Calculated properties

With r2SCAN+rVV10 shifted to the HSE06 gap, we obtain for monoclinic TcCs2Cl4F2 in C2/m, No. 12 a refractive index at 589 nm in a direction 50° from the a axis of 1.70, a refractive index n for 589 nm light polarised at 39° to the c axis of 1.88 and a refractive index n at 5° from [010] (λ = 589 nm) of 1.88. With PBEsol+DMFT, we obtain for tetragonal CoMnN2 in I-42d, No. 122 a largest local d moment surviving at long times in the paramagnet of 0.663 μB, a largest instantaneous d-shell magnetic moment of 2.058 μB and a m*/m_band of 1.686. With r2SCAN, we obtain for LaYPt2Ga2 in P-3m1 a ħω_p of 4.19 eV, a √⟨v_F²⟩ of 4.66 ×10⁵ m/s, a resistivity–mean free path product (ρλ) of 13.8 ×10⁻¹⁶ Ω m², a minimum unscreened plasma frequency of 4.04 eV, a max. plasma freq. of 4.26 eV and a ρ × λ (best axis) of 12.9 ×10⁻¹⁶ Ω m². With PET-OMat-S (machine-learned potential), we obtain for trigonal Al3CuPt2 in P-3m1, No. 164 a frequency of the lowest Γ-point optical mode (negative values denote imaginary frequencies) of 42.35 cm-1. Calculations on rhombohedral Au2Ni3Ca3 in R-3m, No. 166 with r2SCAN yield a mass per unit volume of 7.59 g/cm³, a decomposition energy (negative if stable) of 102 meV per atom, an atomisation energy per atom of 3.76 eV atom⁻¹ and a DOS at EF of 0.48 per eV per atom. With r2SCAN, we obtain for monoclinic Pd2Ba5 in C2/c, No. 15 a bulk resistivity times mean free path along the axis where the product is largest of 78.2 ×10⁻¹⁶ Ω m². Calculations on cubic CaIn2O4 (calcium indate) in Fd-3m, No. 227 with PBEsol yield an incompressibility of 131 GPa. With r2SCAN, we obtain for tetragonal Cu4CaSi2 in I4/mcm, No. 140 a bulk resistivity times mean free path along the axis where the product is largest of 16.0 ×10⁻¹⁶ Ω m².